{"compound": "Na2Sr(O2)2", "space_group": "I-42d, tetragonal", "method": "r²SCAN", "conventional cell volume [Å³]": 410.8, "number of atoms in the cell": 28}
{"compound": "A15 Nb3Pt", "space_group": "Pm-3n", "method": "PET-OMAD-S (machine-learned potential)", "unit cell volume [Å³]": 135.2, "number of atoms in the cell": 8}
{"compound": "Co4Pd4Pt5", "space_group": "I4/m, tetragonal", "method": "PET-OMat-S (machine-learned potential)", "cell volume V [Å³]": 370.5, "number of atoms in the cell": 26, "volume per atom [Å³]": 14.25}
{"compound": "C16H12BF4FeNO2", "space_group": "P-1, triclinic", "method": "r²SCAN+rVV10", "volume of the conventional unit cell [Å³]": 731.9, "number of formula units Z": 2}
{"compound": "Cs4CrSe4", "space_group": "I-42m, tetragonal", "method": "HSE", "volume of the unit cell (Z = 2) [Å³]": 750.0}
{"compound": "Pb3CdSe4", "space_group": "P4/mmm", "method": "GGA-PBEsol", "unit cell volume (Z = 1) [Å³]": 216.5}
{"compound": "C16H16N2O2Pd", "space_group": "P2_1/c, monoclinic", "method": "r²SCAN+rVV10", "unit cell volume [Å³]": 660.1, "number of formula units Z": 2}
{"compound": "Ba5(BO3)3F", "space_group": "Pnma, orthorhombic", "method": "SCAN", "unit-cell volume (Z = 4) [Å³]": 1157}
{"compound": "Rb2CaThO4", "space_group": "P2/m, monoclinic", "method": "r²SCAN", "unit cell volume [Å³]": 147.5, "number of formula units Z": 1}
{"compound": "MnW2Co3Pt3Ni3", "space_group": "P-1, triclinic", "method": "r²SCAN", "volume of the unit cell [Å³]": 154.1, "number of formula units Z": 1, "volume per atom [Å³]": 12.84}
{"compound": "Cs2InCl5", "space_group": "Pnma", "method": "r²SCAN+rVV10", "unit cell volume [Å³]": 995.8, "number of atoms in the cell": 32}
{"compound": "PbCd4Se5", "space_group": "Imm2, orthorhombic", "method": "PET-MAD-S 1.6+D3(BJ) (machine-learned potential)", "cell volume (20 atoms) [Å³]": 605.6}
{"compound": "In4PAsSb2", "space_group": "P3m1, trigonal", "method": "GGA-PBEsol", "unit-cell volume [Å³]": 242.8, "number of atoms in the cell": 8}
{"compound": "CaHfAg7Hg3", "space_group": "Pm", "method": "MACE-MPA-0 (machine-learned potential)", "volume of the conventional unit cell (Z = 1) [Å³]": 244.0}
{"compound": "Ni9Pt2Pd", "space_group": "P4/mmm, tetragonal", "method": "EAM (force field)", "conventional cell volume [Å³]": 139.5, "number of formula units Z": 1, "volume per atom [Å³]": 11.62}
{"compound": "GaAlB2N4", "space_group": "Pmm2, orthorhombic", "method": "rVV10", "unit cell volume [Å³]": 90.11, "number of atoms in the cell": 8}